Calculated properties

With optB86b-vdW, we obtain for Bi₂LaTe₄I [R3m, rhombohedral] an energy relative to competing phases of 102 meV atom⁻¹. With r2SCAN+rVV10, we obtain for Ag₃TeS₃Br [R3m, rhombohedral] an average net Bader charge per Ag atom of 0.44 e, an average net Bader charge per Te atom of 1.17 e, an average net Bader charge per S atom of -0.64 e and an average net Bader charge per Br atom of -0.57 e. With DFT (r2SCAN), we obtain for Sr2(PO4)I [P21/c] a phosphorus electric field gradient (Vzz) of -0.89 ×10²¹ V/m², an electric field gradient asymmetry η at the phosphorus nucleus of 0.26, an iodine electric field gradient (Vzz) of -3.49 ×10²¹ V/m², an electric field gradient asymmetry η at the iodine nucleus of 0.88, an I NQCC (absolute value) of 58.1 MHz and a position of the highest-frequency peak in the iodine NQR spectrum of 15.7 MHz. With r2SCAN+U, we obtain for NbMnBa₂O₆ [Pnma, orthorhombic] a barium electric field gradient (Vzz) of 2.47 ×10²¹ V/m², an electric field gradient asymmetry η at the barium nucleus of 0.69, a Ba NQCC (absolute value) of 14.1 MHz, a position of the highest-frequency peak in the barium NQR spectrum of 7.60 MHz, a manganese electric field gradient (Vzz) of -2.74 ×10²¹ V/m² and an electric field gradient asymmetry η at the manganese nucleus of 0.30. Calculations on Sr on Ag's site in Ag2CdSiS4 [Pmn21] (in the growth that favours it most) with r2SCAN with HSE06 band edges (remark: further charges may be stable) yield a formation energy for EF in the middle of the band gap of 1.46 eV. With r2SCAN+U shifted to the HSE06 gap, we obtain for Ni₃PtO₈B₂ [C2/m, monoclinic] an energy at which direct absorption first reaches 1 per micrometre of 3.70 eV, a calculated onset–gap separation (E_onset − E_gap) of 0.12 eV, an energy at which direct absorption first reaches 10 per micrometre of 3.89 eV, a direct optical absorption coefficient α at λ = 589 nm of 0.00 per μm and an ideal solar cell efficiency η (thickness L = 0.5 μm, direct absorption) of 0.6 %. With DFT (r2SCAN), we obtain for BaC2 [C2/m] a Ba-site bond length averaged over the 9 nearest neighbours of 3.104 Å. Calculations on La₆SbO₁₂ [R3̄, rhombohedral] with DFT (r2SCAN) yield a lanthanum electric field gradient (Vzz) of -12.4 ×10²¹ V/m², an electric field gradient asymmetry η at the lanthanum nucleus of 0.78, a La NQCC (absolute value) of 61.5 MHz, a position of the highest-frequency peak in the lanthanum NQR spectrum of 12.3 MHz, an antimony electric field gradient (Vzz) of 5.44 ×10²¹ V/m² and an electric field gradient asymmetry η at the antimony nucleus of 0.00. With hybrid DFT (HSE06), we obtain for Sb2CNH3F14 [P21/m] a calculated E_gap of 7.22 eV. Calculations on paracelsian-type Ga₂SrSi₂O₈ with DFT (r2SCAN) yield an energy spacing of the two uppermost valence bands of 0.00 eV. With DFT (r2SCAN), we obtain for CaNi2Al [Pmmn] a CIE 1976 lightness of 78, an a* value of 3, a b* value of 1 and a CIE 1976 a,b chroma of 3. Calculations on MnSc2TeO8 [Cmmm] with r2SCAN+U shifted to the HSE06 gap yield a long-wavelength index of refraction of 2.16, an ε∞ of 4.68, a RI at 589 nm of 2.26, a long-wavelength birefringence of 0.273, a refractive-index anisotropy at 589 nm of 0.320 and an energy at which direct absorption first reaches 1 per micrometre of 2.74 eV. With DFT (r2SCAN), we obtain for Ag₄SeF [P2₁/m, monoclinic] an ε2^inter(0.5 eV) of 5.5, an ε2^inter(0.75 eV) of 7.4, an ε2^inter(1 eV) of 7.1, an ε2^inter(1.25 eV) of 5.2, an ε2^inter(1.5 eV) of 6.9 and an ε2^inter(2 eV) of 8.0. Calculations on C₁₇H₁₆ClNO [P2₁, monoclinic] with r2SCAN+rVV10 yield a formation energy of -0.10 eV/atom. With r2SCAN with HSE06's shift, we obtain for Si–Ca–O glass (31 at.% Si, 3.4 at.% Ca and 65.5 at.% O) (remark: a learned potential made the glass) a calculated Tauc band gap of 7.205 eV and a refractive index at a wavelength of 633 nm of 1.497. With DFT (r2SCAN), we obtain for B2 BePd [Pm3̄m, cubic] a first-neighbor distance r(Pd–Be) of 2.44 Å. With r2SCAN+rVV10, we obtain for P6/mmm CoSn(0001) on R-3m YOF(0001), fit 2 a smallest cross-interface atomic separation of 2.65 Å and an interface dipole potential step ΔV of 0.450 eV. With DFT (r2SCAN), we obtain for Bi₃Mn₆SeS₂ [C2/m, monoclinic] a total magnetic moment per atom of 2.24 μB/atom. Calculations on CrI3 [C2/m] with r2SCAN+U+rVV10 shifted to the HSE06 gap yield a calculated onset–gap separation (E_onset − E_gap) of 0.26 eV, an energy at which direct absorption first reaches 10 per micrometre of 2.19 eV, a direct optical absorption coefficient α at λ = 589 nm of 3.2 per μm and an ideal solar cell efficiency η (thickness L = 0.5 μm, direct absorption) of 19.7 %. Calculations on Ti3Ru2Ga [P4/mmm] with DFT-PBEsol yield a c33 of 199.1 GPa, a c44 of 97.81 GPa, an isotropic Poisson ratio (VRH) of 0.319, a polycrystalline longitudinal elastic wave velocity vl of 6.000 km/s, an isotropic aggregate VS of 3.092 km/s and an elastic Debye temperature θD of 422.8 K. With hybrid DFT (HSE06), we obtain for AuNa₂P [Cmcm, orthorhombic] a calculated E_gap of 0.76 eV. With r2SCAN with HSE06 band edges, we obtain for a Zr_Cu center in ZrCuNaS₃ [Cmcm, orthorhombic] an unpaired-spin count for q = +3 of 0.00, an unpaired-spin count for q = +2 of 1 and an unpaired-spin count for q = +1 of 0.00. With DFT (r2SCAN), we obtain for CuPtTeO6 [C2/c] (at 300 K) a phonon thermal conductivity of 11 W/m·K, a lattice thermal conductivity κ_pure of isotopically pure material of 11 W/m·K, a κ_lat (grain size 100 nm) of 6.8 W/m·K, a phononic thermal diffusivity of 4.0 mm²/s, a ρc_v of 2.68 MJ/(m³ K) and a heat-capacity-weighted anharmonic linewidth (% of frequency) of 0.90. With DFT (r2SCAN), we obtain for YbCuW2O8 [P2/c] a bare plasma frequency ωpl of 0.50 eV, an RMS Fermi velocity of 0.43 ×10⁵ m/s, a resistivity–mean free path product (ρλ) of 99.1 ×10⁻¹⁶ Ω m², a min. plasma freq. of 0.32 eV, a maximum plasma frequency of 0.65 eV and a ρ × λ (best axis) of 68.0 ×10⁻¹⁶ Ω m².